DFT results

Calculations on a 2D form of β-indium monoselenide (1 layer) with PET-OMat-S+D3(BJ) (machine-learned potential) yield a cleavage energy Ecl of 0.31 J/m².
With r²SCAN+D3(BJ)-ATM, we obtain for a 2D form of TaWS4 (Cm, no. 8) (1 layer) a cleavage energy Ecl of 0.35 J/m².
With PBE+D3(BJ), we obtain for a sheet of Bi4S3Te3 (C2/m) (1 layer) a cleavage energy Ecl of 0.35 J/m².
Calculations on a 2D form of tungsten disulfide (WS2) (P6_3/mmc, no. 194) (1 layer) with PBE+D3(BJ) yield a cleavage energy Ecl of 0.55 J/m².
With PBE+D3(BJ), we obtain for a 2D form of CdSn3O4 (Amm2, no. 38) (1 layer) a cleavage energy Ecl of 0.56 J/m².
With LDA, we obtain for a 2D form of PbSnS2 (Amm2, no. 38) (2 layers) a cleavage energy Ecl of 0.47 J/m².
Calculations on a sheet of CdCl2-type CoCl2 (R-3m) (5 layers) with rVV10 yield a cleavage energy Ecl of 0.29 J/m².
Calculations on a 2D form of Mo3S4Se2 (Cm, no. 8) (1 layer) with MACE-MPA-0+D3(BJ) (machine-learned potential) yield a cleavage energy Ecl of 0.54 J/m².
Calculations on a 2D form of FeCoO4 (P2/m, no. 10) (2 layers) with PBE+D3(BJ) yield a cleavage energy Ecl of 0.29 J/m².
Calculations on a 2D form of AuAlSe2 (Pmn2_1, no. 31) (2 layers) with PBE+D3(BJ) yield a cleavage energy Ecl of 0.43 J/m².
Calculations on a sheet of ZnTiAs2S8 (C2) (2 layers) with MACE-MPA-0+D3(BJ) (machine-learned potential) yield a cleavage energy Ecl of 0.35 J/m².
With SevenNet-l3i5+D3(BJ) (machine-learned potential), we obtain for a 2D form of In5GaSe4S2 (Cm, no. 8) (1 layer) a cleavage energy Ecl of 0.27 J/m².
With LDA, we obtain for a sheet of graphite (C) (P63/mmc) (1 layer) a cleavage energy Ecl of 0.14 J/m².
With MACE-MPA-0+D3(BJ) (machine-learned potential), we obtain for a 2D form of ordered W0.5Mo0.5Se2 (C2/m, no. 12) (2 layers) a cleavage energy Ecl of 0.51 J/m².
With PET-OMAD-S+D3(BJ) (machine-learned potential), we obtain for a 2D form of gallium(II) sulfide (GaS) (R-3m, no. 166) (2 layers) a cleavage energy Ecl of 0.46 J/m².
Calculations on a 2D form of 3R-molybdenum diselenide (3 layers) with PET-OMat-S+D3(BJ) (machine-learned potential) yield a cleavage energy Ecl of 0.54 J/m².
Calculations on a sheet of SnSSe (Cm) (2 layers) with PET-OMat-S+D3(BJ) (machine-learned potential) yield a cleavage energy Ecl of 0.35 J/m².
Calculations on a 2D form of ordered In0.5Ga0.5Se0.5Te0.5 (R3m, no. 160) (1 layer) with PBE+D3(BJ) yield a cleavage energy Ecl of 0.31 J/m².
Calculations on a 2D form of 1T-hafnium diselenide (4 layers) with LDA yield a cleavage energy Ecl of 0.24 J/m².
With r²SCAN+rVV10, we obtain for a 2D form of TiAsCl (P3m1, no. 156) (2 layers) a cleavage energy Ecl of 0.32 J/m².
With LDA, we obtain for a 2D form of ordered In0.5Ga0.5Se (P-3m1, no. 164) (1 layer) a cleavage energy Ecl of 0.15 J/m².
With SevenNet-l3i5+D3(BJ) (machine-learned potential), we obtain for a sheet of Tl2O (R-3m) (1 layer) a cleavage energy Ecl of 0.40 J/m².
Calculations on a 2D form of Bi3SbTe6 (Pm, no. 6) (2 layers) with PET-MAD-S 1.6+D3(BJ) (machine-learned potential) yield a cleavage energy Ecl of 0.34 J/m².
With SevenNet-0+D3(BJ) (machine-learned potential), we obtain for a 2D form of ordered GaTe0.25Se0.75 (P2/m, no. 10) (2 layers) a cleavage energy Ecl of 0.31 J/m².
With r²SCAN+D3(BJ), we obtain for a 2D form of ordered InTe0.5Se0.5 (C2/m, no. 12) (1 layer) a cleavage energy Ecl of 0.33 J/m².
Calculations on a 2D form of SbGaSe2Te (R3m, no. 160) (3 layers) with PBE+D4 yield a cleavage energy Ecl of 0.52 J/m².
Calculations on a 2D form of Zr3SnS8 (P-3m1, no. 164) (2 layers) with PBE+D3(BJ) yield a cleavage energy Ecl of 0.40 J/m².
Calculations on a 2D form of sudovikovite (platinum diselenide) (3 layers) with rVV10 yield a cleavage energy Ecl of 0.55 J/m².
Calculations on a 2D form of BiNbS2Se2 (Pm, no. 6) (2 layers) with PET-OMat-S+D3(BJ) (machine-learned potential) yield a cleavage energy Ecl of 0.38 J/m².
With rev-vdW-DF2, we obtain for a 2D form of CoO8I2 (R-3, no. 148) (2 layers) a cleavage energy Ecl of 0.23 J/m².
Calculations on a 2D form of antimony selenide (Sb2Se3) (Pnma, no. 62) (2 layers) with PBE+D3(BJ) yield a cleavage energy Ecl of 0.56 J/m².
Calculations on a 2D form of Pt3SSe5 (Cm, no. 8) (1 layer) with PBE+D3(BJ) yield a cleavage energy Ecl of 0.64 J/m².